Computed values

RhCo [P4mm] was studied in PBEsol (remark: another spin order may be lower), where its magnetic moment per formula unit equals 1.80 μB. In$_{4}$C$_{6}$Te$_{5}$ [No. 164] was studied in r²SCAN+rVV10, where its magnetic moment per formula unit equals 0.00 μB. Within r2SCAN, La$_{12}$Y$_{11}$ScO$_{24}$(O$_{2}$)$_{12}$ [No. 8] is found to have a total spin moment per formula unit of 0.00 μB. Within r²SCAN+U, LiCrBO$_{3}$(OH) [No. 9] is found to have a net moment per formula unit of 0.00 μB. Within HSE06+D3, YSbSe$_{4}$ [No. 62] is found to have a total magnetic moment of 0.00 μB per formula unit. Within r2SCAN, AlSiCN [No. 26] is found to have a magnetic moment of 0.00 μB/formula unit. CaAlC$_{2}$ [No. 166] was studied in r2SCAN, where its total magnetization equals 0.00 μB per formula unit. LiSi$_{2}$N$_{3}$ [No. 36] was studied in PBE0, where its net magnetic moment equals 0.00 μB/formula unit.